{"compound": "tetragonal La2Au4Al3Sn", "space_group": "P-4m2", "method": "DFT-r2SCAN", "reflectance dip wavelength [nm]": 400, "reflectance at the dip [%]": 41}